tetragonal Au2 Pr1 Si2 in I4/mmm by DFT (r2SCAN) → Pr-projected ⟨ωph⟩ 105 cm-1, Au-projected ⟨ωph⟩ 73 cm-1, Si-projected ⟨ωph⟩ 275 cm-1
triclinic Li1 Mo4 O22 P4 in P1̄ by r2SCAN+U → total magnetic moment per atom 0.00 μB/atom
triclinic C₁₆H₁₅NO₃ in P1̄ by r2SCAN+rVV10 → C–H nearest-neighbor distance 1.08 Å, C–O nearest-neighbor distance 1.21 Å, C–N nearest-neighbor distance 1.28 Å, shortest C–C distance 1.39 Å
CaGeO₃ wollastonite by hybrid DFT (HSE06) → calculated smallest direct band-gap energy Eg,dir 5.51 eV, calculated E_gap with SO coupling 5.37 eV